DFT results

[LDA (VWN)] Ba2GaNbO6 in Fm-3m: calculated energy band gap = 3.3 eV
[r2SCAN+rVV10] Ag3Ba2InSb4 in P-4m2, No. 115: average Bader volume of Ba = 28.6 Å3, average Bader volume of Ag = 23.0 Å3, average Bader volume of In = 25.1 Å3, average Bader volume of Sb = 32.4 Å3
[r2SCAN] CuPt-ordered Ga2AsP in R3m: Vzz at the As nucleus = 1.59 ×10²¹ V/m², ηQ(As) = 0.00, As quadrupolar coupling constant CQ (absolute value) = 11.9 MHz, highest NQR transition frequency for As = 5.97 MHz, Vzz at the P nucleus = -0.65 ×10²¹ V/m², ηQ(P) = 0.00
[r2SCAN+rVV10] C12H12Ag2N8Zn in P-421c: electron DOS mass mde = 8.6 mₑ, 300 K effective density of conduction-band states NC = 6.3e+20 cm^-3, spacing of the two lowest CBs = 0.00 eV, effective hole mass = 1.4 mₑ, hole DOS effective mass = 4.8 mₑ, effective density of states at the valence band edge at room temperature = 2.7e+20 cm^-3
[r2SCAN] AgNaSe in Pnma, No. 62: electron effective mass along [010] = 0.10 mₑ, me*[100] = 0.11 mₑ, electron m* (∥ c) = 0.16 mₑ
[HSE06] I6Li2MnPb in R3, No. 146: size of the largest magnetic moment inside any manganese atomic sphere = 4.62 μ_B
[MACE-MPA-0 (machine-learned potential)] Ba2MgSe4Sr in P2/m, No. 10: θD^el = 224.8 K
[r2SCAN + spin-orbit coupling] Ag3S8Sc3Ti in R-3m, No. 166, p-type transport (remark: The undoped crystal's own electrons and holes change the coefficient by 10 μV/K or more up to 10¹⁹ per cm³ at 900 K, and the second set's often at heavier doping and lower temperature too. Those values hang on the gap, and on giving electrons and holes the same relaxation time. r2SCAN usually makes a gap too narrow. HSE06 gives these bands a gap of 1.61 eV): S at carrier concentration 1e+18 cm⁻³ and T = 300 K = 630 μV K⁻¹, S at carrier concentration 1e+19 cm⁻³ and T = 300 K = 434 μV K⁻¹, S at carrier concentration 1e+20 cm⁻³ and T = 300 K = 246 μV K⁻¹, S at carrier concentration 1e+21 cm⁻³ and T = 300 K = 70 μV K⁻¹